Q: What does PBEsol give for VRuCo2 in P4/mmm?
A: The unit cell volume is 45.58 Å³, the number of formula units Z is 1 and the volume per atom is 11.39 Å³.

Task: estimate the r2SCAN result for InNbWN4 in R3.
Answer: volume of the unit cell (hexagonal axes, Z = 3) 423.8 Å³

Task: estimate the HSE06 result for Pb3MgZnTe5 in R3m.
Answer: unit cell volume (hexagonal axes, Z = 3) 916.5 Å³

Task: estimate the LDA result for Rh2Ga2Ge in P-3m1.
Answer: unit cell volume 75.56 Å³ and number of formula units Z 1

Q: What does r²SCAN+rVV10 give for V2Au3P3 in R-3m?
A: The unit cell volume (hexagonal axes) is 744.5 Å³, the number of atoms in the cell is 48 and the volume per atom is 15.51 Å³.

Task: estimate the PBEsol result for Pt4AuCuSn2 in Amm2.
Answer: unit cell volume 258.2 Å³, number of atoms in the cell 16 and volume per atom 16.14 Å³

Task: estimate the r2SCAN result for chalcopyrite CdGeAs2.
Answer: unit cell volume 404.9 Å³ and number of formula units Z 4

Q: What does PET-OMat-S (machine-learned potential) give for Ti2In3 in Fdd2?
A: The unit-cell volume is 820.7 Å³ and the number of atoms in the cell is 40.

Task: estimate the r2SCAN result for Tl3BiS4 in I4/mmm.
Answer: conventional cell volume 408.3 Å³ and number of formula units Z 2

Task: estimate the r²SCAN+rVV10 result for C6H14ClNO3Zn in P-1.
Answer: conventional cell volume (Z = 2) 444.6 Å³ and volume per atom 8.550 Å³

Q: What does LDA give for Sn3Ge3Si2 in P3m1?
A: The unit cell volume is 201.3 Å³ and the number of formula units Z is 1.

Task: estimate the PBEsol result for Fr2PtF5 in P4/mmm.
Answer: unit-cell volume (8 atoms) 182.9 Å³

Q: What does r²SCAN+D3(BJ) give for GaB3N4 in C2/m?
A: The conventional cell volume is 318.7 Å³, the number of atoms in the cell is 32 and the volume per atom is 9.960 Å³.

Task: estimate the PBEsol result for LiMoOsAl in F-43m.
Answer: unit-cell volume (Z = 4) 217.5 Å³

Task: estimate the LDA result for β-InSe in P63/mmc.
Answer: unit-cell volume (8 atoms) 227.6 Å³

Q: What does PET-MAD-S 1.6+D3(BJ) (machine-learned potential) give for GaAl2N3 in Imm2?
A: The unit cell volume is 127.8 Å³, the number of formula units Z is 2 and the volume per atom is 10.65 Å³.

Q: What does PET-OMat (a learned potential that was trained on PBE), at its own relaxed structure and not DFT's give for PbCl2-type ThS2 in Pnma?
A: The unit-cell volume is 270.6 Å³ and the number of atoms in the cell is 12.

Q: What does HSE06+D3 give for ZnAlNOF6 in P3?
A: The unit cell volume is 132.0 Å³ and the number of atoms in the cell is 10.

Q: What does PBEsol give for PtSc2SnO6 in P-6m2?
A: The cell volume is 125.2 Å³ and the number of atoms in the cell is 10.

Q: What does MACE-MPA-0 (machine-learned potential) give for Ba3V2O8 in C2/m?
A: The volume of the unit cell is 433.9 Å³, the number of formula units Z is 2 and the volume per atom is 16.69 Å³.

Task: estimate the LDA result for GeO2 in P63/mmc.
Answer: unit cell volume 251.5 Å³, number of atoms in the cell 12 and volume per atom 20.96 Å³

Q: What does PBEsol give for Nb2Cd3As4 in P-43m?
A: The volume of the unit cell (9 atoms) is 213.5 Å³ and the volume per atom is 23.72 Å³.

Task: estimate the PET-MAD-S 1.6 (machine-learned potential) result for InGaNAs in R3m.
Answer: cell volume V (hexagonal axes, 12 atoms) 228.3 Å³

Q: What does r2SCAN give for Ba2Pt2Au2BiAsSn2 in Pm?
A: The volume of the conventional unit cell is 249.1 Å³ and the number of formula units Z is 1.